We ran PET-OMAD-S (machine-learned potential) on HfZrGe2 in P4/mmm and found that its entropy (298.15 K) is 131.08 J/(mol K).